r²SCAN+U gives scheelite SrWO4 (I41/a) a four-phonon contribution to the total scattering rate of heat-carrying phonons at 300 K (BTE, r2SCAN+U) of 6.0 %.

r²SCAN+U predicts that MgMn(CO3)2 (R-3) (temperature: 300) has a four-phonon contribution to the total scattering rate of heat-carrying phonons at 300 K (BTE, r2SCAN+U) of 9.4 % and a r2SCAN+U BTE phonon MFP at 50% thermal conductivity accumulation at 300 K of 18.2 nm.

r²SCAN+U gives 2H delafossite CuCrO2 (temperature: 300) a four-phonon contribution to the total scattering rate of heat-carrying phonons at 300 K (BTE, r2SCAN+U) of 15.4 % and a r2SCAN+U BTE phonon MFP at 50% thermal conductivity accumulation at 300 K of 119.0 nm.